Computed values

According to PET-OMAD-S (machine-learned potential), monoclinic In3Y2SbTe6 (space group Cm, monoclinic) has a conventional cell volume of 780.0 Å³ and a number of formula units Z of 2.

At the PET-MAD-S 1.6 (machine-learned potential) level, orthorhombic TiRh2 (space group Pnma, orthorhombic) shows a unit-cell volume of 171.4 Å³, a number of formula units Z of 4 and a volume per atom of 14.28 Å³.

At the PW91 level, hexagonal LiMgPt4 (space group P-6, hexagonal) shows a unit-cell volume (6 atoms) of 91.76 Å³ and a volume per atom of 15.29 Å³.

According to r2SCAN+rVV10, Sr2HfO4 (space group Pbam) has a unit cell volume of 205.6 Å³ and a number of atoms in the cell of 14.

At the r2SCAN+U level, monoclinic Li4NiMoO6 (space group C2, monoclinic) shows a unit cell volume of 212.9 Å³ and a number of formula units Z of 2.

At the revPBE+D3 level, Heusler Co2TiAl (space group Fm-3m) shows a unit cell volume of 188.3 Å³, a number of formula units Z of 4 and a volume per atom of 11.77 Å³.

At the PET-MAD-S 1.6 (machine-learned potential) level, cubic FrKTiCl6 (space group F-43m, cubic) shows a conventional cell volume of 1040 Å³ and a number of atoms in the cell of 36.

According to r2SCAN meta-GGA, monoclinic SnZn3O4 (space group C2/m, monoclinic) has a conventional cell volume of 189.8 Å³ and a number of formula units Z of 2.